First-principles data

compound; space group; system; theory; density of states mass of all valleys at 300 K [m_e]; effective density of states at 300 K [×10¹⁹ per cm³]; modelled Seebeck coefficient at 1e18 per cm3 at 300 K [μV/K]; modelled highest power factor at 300 K [μW/(cm K²)]; electronic permittivity; static permittivity
ordered Hf₀.₅Zr₀.₅O₂; #2; electron transport; PBEsol on HSE06 bands; 2.0; 7.2; -520; 5.3; 4.40; 19.7